Calculated properties

According to r²SCAN+rVV10 with HSE06 band edges, a Se self-interstitial in β-germanium(IV) selenide (optimal growth conditions for forming the defect) (remark: further charges may be stable) has a formation energy (charge +2, Fermi level at VBM) of 0.10 eV, a formation energy (charge +1, Fermi level at VBM) of 0.38 eV, a formation energy (charge 0, Fermi level at VBM) of 0.65 eV, a formation energy (charge -1, Fermi level at VBM) of 3.07 eV and a formation energy (charge -2, Fermi level at VBM) of 5.46 eV.
According to r²SCAN+rVV10 with HSE06 band edges, the W interstitial in rock-salt lead sulphide (optimal growth conditions for forming the defect) (remark: further charges may be stable) has a formation energy (charge +6, Fermi level at VBM) of 1.76 eV, a formation energy (charge +5, Fermi level at VBM) of 1.83 eV, a formation energy (charge +4, Fermi level at VBM) of 1.93 eV and a formation energy (charge +3, Fermi level at VBM) of 2.63 eV.
According to r²SCAN+rVV10 with HSE06 band edges, Zn-site Al in Cd2ZnTe2Se (Cmc21, no. 36) (optimal growth conditions for forming the defect) has a formation energy (charge +1, Fermi level at VBM) of -0.99 eV and a formation energy (charge 0, Fermi level at VBM) of 0.75 eV.
At the r²SCAN+rVV10 with HSE06 band edges level, an In antisite on the Bi site in BiIn3S4 (Cc, no. 9) (optimal growth conditions for forming the defect) shows a formation energy (charge +2, Fermi level at VBM) of -1.87 eV, a formation energy (charge +1, Fermi level at VBM) of -0.71 eV and a formation energy (charge 0, Fermi level at VBM) of 0.48 eV.
According to r²SCAN+rVV10 with HSE06 band edges, Se-site I in AgGaP2Se6 (P-31c, no. 163) (optimal growth conditions for forming the defect) has a formation energy (charge +1, Fermi level at VBM) of 0.99 eV and a formation energy (charge -1, Fermi level at VBM) of 3.35 eV.
At the r²SCAN with HSE06 band edges level, Bi on Ca's site in CaBi2Ta2O9 (Cmc21) (in the growth that favours it most) (remark: further charges may be stable) shows a formation energy (charge +1, Fermi level at VBM) of -2.58 eV.
According to r²SCAN+rVV10 with HSE06 band edges, Li on Zn's site in AgZnGaTe3 (Cm) (in the growth that favours it most) has a formation energy (charge 0, Fermi level at VBM) of 0.38 eV and a formation energy (charge -1, Fermi level at VBM) of 0.41 eV.
According to r²SCAN+rVV10 with HSE06 band edges, a Te vacancy in chalcopyrite silver indium ditelluride (optimal growth conditions for forming the defect) has a formation energy (charge +2, Fermi level at VBM) of 1.59 eV, a formation energy (charge 0, Fermi level at VBM) of 1.61 eV and a formation energy (charge -2, Fermi level at VBM) of 3.37 eV.
According to r²SCAN with HSE06 band edges, interstitial Cu in LiH (Fm-3m) (in the growth that favours it most) has a formation energy (charge +1, Fermi level at VBM) of -0.80 eV and a formation energy (charge 0, Fermi level at VBM) of 3.14 eV.
At the r²SCAN with HSE06 band edges level, As-site O in Zn2Ge2As3P (C2, no. 5) (2a site at x = 0, y = 0.74, z = 0, growth conditions giving the lowest defect formation energy) (remark: further charges may be stable) shows a formation energy (charge +1, Fermi level at VBM) of 1.65 eV, a formation energy (charge 0, Fermi level at VBM) of 2.28 eV and a formation energy (charge -1, Fermi level at VBM) of 2.78 eV.
At the r²SCAN with HSE06 band edges level, Sr-site Cu in cubic strontium titanium oxide (Pm-3m, no. 221) (optimal growth conditions for forming the defect) (remark: The perfect crystal gains by a distortion that a defect or a carrier set off in another calculation, so it is probably unstable at 0 K, and these numbers are for the undistorted form) shows a formation energy (charge +1, Fermi level at VBM) of -0.05 eV, a formation energy (charge 0, Fermi level at VBM) of 1.30 eV and a formation energy (charge -1, Fermi level at VBM) of 3.59 eV.
At the r²SCAN with HSE06 band edges level, N on O's site in Sr3O(CO4) (I4/mcm) (site 16l at 0.12 0.62 0.33, in the growth that favours it most) shows a formation energy (charge +1, Fermi level at VBM) of 1.30 eV, a formation energy (charge 0, Fermi level at VBM) of 2.41 eV and a formation energy (charge -1, Fermi level at VBM) of 4.72 eV.